{"formula": "α-Pb₃V₂O₈", "sg": "C2", "xc": "r2SCAN meta-GGA", "constant-volume heat capacity (Cv, 50 K) [J/(mol K)]": 86, "constant-volume heat capacity (Cv, 100 K) [J/(mol K)]": 151, "constant-volume heat capacity (Cv, 200 K) [J/(mol K)]": 220, "constant-volume heat capacity (Cv, 298 K) [J/(mol K)]": 256, "constant-volume heat capacity (Cv, 600 K) [J/(mol K)]": 302, "constant-volume heat capacity (Cv, 1000 K) [J/(mol K)]": 315}
{"formula": "scheelite-type LaAsO₄", "xc": "r2SCAN meta-GGA", "constant-volume heat capacity (Cv, 50 K) [J/(mol K)]": 19.2, "constant-volume heat capacity (Cv, 100 K) [J/(mol K)]": 51.6, "constant-volume heat capacity (Cv, 200 K) [J/(mol K)]": 90.6, "constant-volume heat capacity (Cv, 298 K) [J/(mol K)]": 112.2, "constant-volume heat capacity (Cv, 600 K) [J/(mol K)]": 136.8, "constant-volume heat capacity (Cv, 1000 K) [J/(mol K)]": 144.6}
{"formula": "Fe(C4H4N8)(SCN)2·2H2O", "sg": "P-1", "xc": "r2SCAN+rVV10", "constant-volume heat capacity (Cv, 50 K) [J/(mol K)]": 61, "constant-volume heat capacity (Cv, 100 K) [J/(mol K)]": 136, "constant-volume heat capacity (Cv, 200 K) [J/(mol K)]": 249, "constant-volume heat capacity (Cv, 298 K) [J/(mol K)]": 336, "constant-volume heat capacity (Cv, 600 K) [J/(mol K)]": 502, "constant-volume heat capacity (Cv, 1000 K) [J/(mol K)]": 597}
{"formula": "SrAuSi₃", "sg": "I4mm", "xc": "r2SCAN meta-GGA", "constant-volume heat capacity (Cv, 50 K) [J/(mol K)]": 34.0, "constant-volume heat capacity (Cv, 100 K) [J/(mol K)]": 71.0, "constant-volume heat capacity (Cv, 200 K) [J/(mol K)]": 104.5, "constant-volume heat capacity (Cv, 298 K) [J/(mol K)]": 114.5, "constant-volume heat capacity (Cv, 600 K) [J/(mol K)]": 122.0, "constant-volume heat capacity (Cv, 1000 K) [J/(mol K)]": 123.5}
{"formula": "Ti2Rh6B", "sg": "Fm-3m", "xc": "r2SCAN meta-GGA", "constant-volume heat capacity (Cv, 50 K) [J/(mol K)]": 44.1, "constant-volume heat capacity (Cv, 100 K) [J/(mol K)]": 121.5, "constant-volume heat capacity (Cv, 200 K) [J/(mol K)]": 179.1, "constant-volume heat capacity (Cv, 298 K) [J/(mol K)]": 198.9, "constant-volume heat capacity (Cv, 600 K) [J/(mol K)]": 216.9, "constant-volume heat capacity (Cv, 1000 K) [J/(mol K)]": 221.4}
{"formula": "AgGaSiSe₄", "sg": "I4̄", "xc": "r2SCAN+rVV10", "constant-volume heat capacity (Cv, 50 K) [J/(mol K)]": 62.3, "constant-volume heat capacity (Cv, 100 K) [J/(mol K)]": 110.6, "constant-volume heat capacity (Cv, 200 K) [J/(mol K)]": 148.4, "constant-volume heat capacity (Cv, 298 K) [J/(mol K)]": 161.0, "constant-volume heat capacity (Cv, 600 K) [J/(mol K)]": 170.8, "constant-volume heat capacity (Cv, 1000 K) [J/(mol K)]": 173.6}
{"formula": "CuAl2-type Ta2Ni", "sg": "I4/mcm", "xc": "r2SCAN meta-GGA", "constant-volume heat capacity (Cv, 50 K) [J/(mol K)]": 22.8, "constant-volume heat capacity (Cv, 100 K) [J/(mol K)]": 48.9, "constant-volume heat capacity (Cv, 200 K) [J/(mol K)]": 66.0, "constant-volume heat capacity (Cv, 298 K) [J/(mol K)]": 70.5, "constant-volume heat capacity (Cv, 600 K) [J/(mol K)]": 73.8, "constant-volume heat capacity (Cv, 1000 K) [J/(mol K)]": 74.4}
{"formula": "CuTiF₆", "sg": "P1̄", "xc": "r2SCAN meta-GGA", "constant-volume heat capacity (Cv, 50 K) [J/(mol K)]": 32.8, "constant-volume heat capacity (Cv, 100 K) [J/(mol K)]": 81.6, "constant-volume heat capacity (Cv, 200 K) [J/(mol K)]": 138.4, "constant-volume heat capacity (Cv, 298 K) [J/(mol K)]": 164.8, "constant-volume heat capacity (Cv, 600 K) [J/(mol K)]": 188.8, "constant-volume heat capacity (Cv, 1000 K) [J/(mol K)]": 196.0}
{"formula": "CaRhRuO6", "sg": "P-31c", "xc": "r2SCAN meta-GGA", "constant-volume heat capacity (Cv, 50 K) [J/(mol K)]": 25.2, "constant-volume heat capacity (Cv, 100 K) [J/(mol K)]": 68.4, "constant-volume heat capacity (Cv, 200 K) [J/(mol K)]": 135.9, "constant-volume heat capacity (Cv, 298 K) [J/(mol K)]": 172.8, "constant-volume heat capacity (Cv, 600 K) [J/(mol K)]": 208.8, "constant-volume heat capacity (Cv, 1000 K) [J/(mol K)]": 218.7}
{"formula": "BaAl(BO₃)F₂", "sg": "P6₃/m", "xc": "r2SCAN meta-GGA", "constant-volume heat capacity (Cv, 50 K) [J/(mol K)]": 28.0, "constant-volume heat capacity (Cv, 100 K) [J/(mol K)]": 62.4, "constant-volume heat capacity (Cv, 200 K) [J/(mol K)]": 109.6, "constant-volume heat capacity (Cv, 298 K) [J/(mol K)]": 137.6, "constant-volume heat capacity (Cv, 600 K) [J/(mol K)]": 175.2, "constant-volume heat capacity (Cv, 1000 K) [J/(mol K)]": 188.8}
{"formula": "BaTb₂O₄", "sg": "Pnma", "xc": "r2SCAN meta-GGA", "constant-volume heat capacity (Cv, 50 K) [J/(mol K)]": 33.6, "constant-volume heat capacity (Cv, 100 K) [J/(mol K)]": 76.3, "constant-volume heat capacity (Cv, 200 K) [J/(mol K)]": 128.1, "constant-volume heat capacity (Cv, 298 K) [J/(mol K)]": 149.1, "constant-volume heat capacity (Cv, 600 K) [J/(mol K)]": 167.3, "constant-volume heat capacity (Cv, 1000 K) [J/(mol K)]": 172.2}
{"formula": "NaBaP₃O₉", "sg": "P2₁2₁2₁", "xc": "r2SCAN meta-GGA", "constant-volume heat capacity (Cv, 50 K) [J/(mol K)]": 50, "constant-volume heat capacity (Cv, 100 K) [J/(mol K)]": 108, "constant-volume heat capacity (Cv, 200 K) [J/(mol K)]": 182, "constant-volume heat capacity (Cv, 298 K) [J/(mol K)]": 230, "constant-volume heat capacity (Cv, 600 K) [J/(mol K)]": 300, "constant-volume heat capacity (Cv, 1000 K) [J/(mol K)]": 329}
{"formula": "Sm₂Sn₂O₇", "sg": "Fd3̄m", "xc": "r2SCAN meta-GGA", "constant-volume heat capacity (Cv, 50 K) [J/(mol K)]": 35, "constant-volume heat capacity (Cv, 100 K) [J/(mol K)]": 92, "constant-volume heat capacity (Cv, 200 K) [J/(mol K)]": 173, "constant-volume heat capacity (Cv, 298 K) [J/(mol K)]": 214, "constant-volume heat capacity (Cv, 600 K) [J/(mol K)]": 256, "constant-volume heat capacity (Cv, 1000 K) [J/(mol K)]": 267}
{"formula": "ordered MgTe₀.₂Se₀.₈", "sg": "P3m1", "xc": "r2SCAN+rVV10", "constant-volume heat capacity (Cv, 50 K) [J/(mol K)]": 15.2, "constant-volume heat capacity (Cv, 100 K) [J/(mol K)]": 29.0, "constant-volume heat capacity (Cv, 200 K) [J/(mol K)]": 42.0, "constant-volume heat capacity (Cv, 298 K) [J/(mol K)]": 46.0, "constant-volume heat capacity (Cv, 600 K) [J/(mol K)]": 48.8, "constant-volume heat capacity (Cv, 1000 K) [J/(mol K)]": 49.6}
{"formula": "Cu3TeS3Cl", "sg": "R3m", "xc": "r2SCAN meta-GGA", "constant-volume heat capacity (Cv, 50 K) [J/(mol K)]": 70.4, "constant-volume heat capacity (Cv, 100 K) [J/(mol K)]": 125.6, "constant-volume heat capacity (Cv, 200 K) [J/(mol K)]": 172.0, "constant-volume heat capacity (Cv, 298 K) [J/(mol K)]": 185.6, "constant-volume heat capacity (Cv, 600 K) [J/(mol K)]": 196.0, "constant-volume heat capacity (Cv, 1000 K) [J/(mol K)]": 198.4}
{"formula": "rhombohedral FeF₃", "sg": "R3̄c", "experimental value": "heat capacity 91 J/(mol K) (D0_12, 298 K)", "xc": "r2SCAN+U", "constant-volume heat capacity (Cv, 50 K) [J/(mol K)]": 13.6, "constant-volume heat capacity (Cv, 100 K) [J/(mol K)]": 38.4, "constant-volume heat capacity (Cv, 200 K) [J/(mol K)]": 68.8, "constant-volume heat capacity (Cv, 298 K) [J/(mol K)]": 82.4, "constant-volume heat capacity (Cv, 600 K) [J/(mol K)]": 94.8, "constant-volume heat capacity (Cv, 1000 K) [J/(mol K)]": 98.0}
{"formula": "GdVO₄", "sg": "P4/nbm", "experimental value": "GdVO4 (zircon type, I41/amd): heat capacity 136.27 J/(mol K) (single crystal, 330 K, Nd-doped)", "xc": "r2SCAN meta-GGA", "constant-volume heat capacity (Cv, 50 K) [J/(mol K)]": 17.4, "constant-volume heat capacity (Cv, 100 K) [J/(mol K)]": 48.0, "constant-volume heat capacity (Cv, 200 K) [J/(mol K)]": 89.4, "constant-volume heat capacity (Cv, 298 K) [J/(mol K)]": 111.6, "constant-volume heat capacity (Cv, 600 K) [J/(mol K)]": 136.8, "constant-volume heat capacity (Cv, 1000 K) [J/(mol K)]": 144.6}
{"formula": "Sr2P2Se6", "sg": "P21/c", "xc": "r2SCAN+rVV10", "constant-volume heat capacity (Cv, 50 K) [J/(mol K)]": 95, "constant-volume heat capacity (Cv, 100 K) [J/(mol K)]": 163, "constant-volume heat capacity (Cv, 200 K) [J/(mol K)]": 211, "constant-volume heat capacity (Cv, 298 K) [J/(mol K)]": 229, "constant-volume heat capacity (Cv, 600 K) [J/(mol K)]": 244, "constant-volume heat capacity (Cv, 1000 K) [J/(mol K)]": 247}
{"formula": "cubic RbNiF₃", "xc": "r2SCAN+U", "constant-volume heat capacity (Cv, 50 K) [J/(mol K)]": 22.0, "constant-volume heat capacity (Cv, 100 K) [J/(mol K)]": 60.5, "constant-volume heat capacity (Cv, 200 K) [J/(mol K)]": 98.5, "constant-volume heat capacity (Cv, 298 K) [J/(mol K)]": 111.0, "constant-volume heat capacity (Cv, 600 K) [J/(mol K)]": 121.0, "constant-volume heat capacity (Cv, 1000 K) [J/(mol K)]": 123.5}
{"formula": "SnVO(PO₄)", "sg": "P1̄", "xc": "r2SCAN+U", "constant-volume heat capacity (Cv, 50 K) [J/(mol K)]": 24.8, "constant-volume heat capacity (Cv, 100 K) [J/(mol K)]": 59.2, "constant-volume heat capacity (Cv, 200 K) [J/(mol K)]": 110.4, "constant-volume heat capacity (Cv, 298 K) [J/(mol K)]": 140.0, "constant-volume heat capacity (Cv, 600 K) [J/(mol K)]": 177.6, "constant-volume heat capacity (Cv, 1000 K) [J/(mol K)]": 190.4}
{"formula": "Na₈As₂Se", "sg": "C2/m", "xc": "r2SCAN+rVV10", "constant-volume heat capacity (Cv, 50 K) [J/(mol K)]": 102, "constant-volume heat capacity (Cv, 100 K) [J/(mol K)]": 197, "constant-volume heat capacity (Cv, 200 K) [J/(mol K)]": 251, "constant-volume heat capacity (Cv, 298 K) [J/(mol K)]": 263, "constant-volume heat capacity (Cv, 600 K) [J/(mol K)]": 272, "constant-volume heat capacity (Cv, 1000 K) [J/(mol K)]": 273}
{"formula": "FePSe", "sg": "P21/c", "xc": "r2SCAN meta-GGA", "constant-volume heat capacity (Cv, 50 K) [J/(mol K)]": 5.7, "constant-volume heat capacity (Cv, 100 K) [J/(mol K)]": 26.1, "constant-volume heat capacity (Cv, 200 K) [J/(mol K)]": 54.3, "constant-volume heat capacity (Cv, 298 K) [J/(mol K)]": 64.2, "constant-volume heat capacity (Cv, 600 K) [J/(mol K)]": 72.0, "constant-volume heat capacity (Cv, 1000 K) [J/(mol K)]": 73.8}
{"formula": "Ca₂BiF", "sg": "P2₁/c", "xc": "r2SCAN+rVV10", "constant-volume heat capacity (Cv, 50 K) [J/(mol K)]": 34.0, "constant-volume heat capacity (Cv, 100 K) [J/(mol K)]": 62.4, "constant-volume heat capacity (Cv, 200 K) [J/(mol K)]": 85.6, "constant-volume heat capacity (Cv, 298 K) [J/(mol K)]": 92.8, "constant-volume heat capacity (Cv, 600 K) [J/(mol K)]": 98.0, "constant-volume heat capacity (Cv, 1000 K) [J/(mol K)]": 99.2}
{"formula": "mullite-type LaMn₂O₅", "xc": "r2SCAN+U", "constant-volume heat capacity (Cv, 50 K) [J/(mol K)]": 16.8, "constant-volume heat capacity (Cv, 100 K) [J/(mol K)]": 52.0, "constant-volume heat capacity (Cv, 200 K) [J/(mol K)]": 116.0, "constant-volume heat capacity (Cv, 298 K) [J/(mol K)]": 150.4, "constant-volume heat capacity (Cv, 600 K) [J/(mol K)]": 184.8, "constant-volume heat capacity (Cv, 1000 K) [J/(mol K)]": 194.4}
{"formula": "LaMgPd", "sg": "P-62m", "xc": "r2SCAN meta-GGA", "constant-volume heat capacity (Cv, 50 K) [J/(mol K)]": 35.4, "constant-volume heat capacity (Cv, 100 K) [J/(mol K)]": 56.7, "constant-volume heat capacity (Cv, 200 K) [J/(mol K)]": 69.0, "constant-volume heat capacity (Cv, 298 K) [J/(mol K)]": 72.0, "constant-volume heat capacity (Cv, 600 K) [J/(mol K)]": 74.1, "constant-volume heat capacity (Cv, 1000 K) [J/(mol K)]": 74.7}
{"formula": "Mg₂FeTeO₆", "sg": "P1", "xc": "r2SCAN+U", "constant-volume heat capacity (Cv, 50 K) [J/(mol K)]": 16, "constant-volume heat capacity (Cv, 100 K) [J/(mol K)]": 60, "constant-volume heat capacity (Cv, 200 K) [J/(mol K)]": 140, "constant-volume heat capacity (Cv, 298 K) [J/(mol K)]": 184, "constant-volume heat capacity (Cv, 600 K) [J/(mol K)]": 229, "constant-volume heat capacity (Cv, 1000 K) [J/(mol K)]": 242}
{"formula": "Rb2YBiSe4", "sg": "P2/m", "xc": "r2SCAN+rVV10", "constant-volume heat capacity (Cv, 50 K) [J/(mol K)]": 99.2, "constant-volume heat capacity (Cv, 100 K) [J/(mol K)]": 160.8, "constant-volume heat capacity (Cv, 200 K) [J/(mol K)]": 188.8, "constant-volume heat capacity (Cv, 298 K) [J/(mol K)]": 194.4, "constant-volume heat capacity (Cv, 600 K) [J/(mol K)]": 198.4, "constant-volume heat capacity (Cv, 1000 K) [J/(mol K)]": 199.2}
{"formula": "InRhF₆", "sg": "C2/m", "xc": "r2SCAN+rVV10", "constant-volume heat capacity (Cv, 50 K) [J/(mol K)]": 35.2, "constant-volume heat capacity (Cv, 100 K) [J/(mol K)]": 79.2, "constant-volume heat capacity (Cv, 200 K) [J/(mol K)]": 136.0, "constant-volume heat capacity (Cv, 298 K) [J/(mol K)]": 163.2, "constant-volume heat capacity (Cv, 600 K) [J/(mol K)]": 188.8, "constant-volume heat capacity (Cv, 1000 K) [J/(mol K)]": 195.2}
{"formula": "Sr2VS4", "sg": "Pnn2", "xc": "r2SCAN+rVV10", "constant-volume heat capacity (Cv, 50 K) [J/(mol K)]": 51.8, "constant-volume heat capacity (Cv, 100 K) [J/(mol K)]": 102.9, "constant-volume heat capacity (Cv, 200 K) [J/(mol K)]": 144.9, "constant-volume heat capacity (Cv, 298 K) [J/(mol K)]": 158.9, "constant-volume heat capacity (Cv, 600 K) [J/(mol K)]": 170.1, "constant-volume heat capacity (Cv, 1000 K) [J/(mol K)]": 172.9}
{"formula": "MgCdZn2Se4", "sg": "I-42m", "xc": "r2SCAN+rVV10", "constant-volume heat capacity (Cv, 50 K) [J/(mol K)]": 69.6, "constant-volume heat capacity (Cv, 100 K) [J/(mol K)]": 131.2, "constant-volume heat capacity (Cv, 200 K) [J/(mol K)]": 176.0, "constant-volume heat capacity (Cv, 298 K) [J/(mol K)]": 188.0, "constant-volume heat capacity (Cv, 600 K) [J/(mol K)]": 196.8, "constant-volume heat capacity (Cv, 1000 K) [J/(mol K)]": 198.4}
{"formula": "tau-MnAl", "sg": "P4/mmm", "xc": "r2SCAN meta-GGA", "constant-volume heat capacity (Cv, 50 K) [J/(mol K)]": 5.0, "constant-volume heat capacity (Cv, 100 K) [J/(mol K)]": 21.2, "constant-volume heat capacity (Cv, 200 K) [J/(mol K)]": 38.6, "constant-volume heat capacity (Cv, 298 K) [J/(mol K)]": 44.4, "constant-volume heat capacity (Cv, 600 K) [J/(mol K)]": 48.4, "constant-volume heat capacity (Cv, 1000 K) [J/(mol K)]": 49.4}
{"formula": "cavoite (CaV₃O₇)", "xc": "r2SCAN+U", "constant-volume heat capacity (Cv, 50 K) [J/(mol K)]": 25, "constant-volume heat capacity (Cv, 100 K) [J/(mol K)]": 78, "constant-volume heat capacity (Cv, 200 K) [J/(mol K)]": 156, "constant-volume heat capacity (Cv, 298 K) [J/(mol K)]": 200, "constant-volume heat capacity (Cv, 600 K) [J/(mol K)]": 249, "constant-volume heat capacity (Cv, 1000 K) [J/(mol K)]": 264}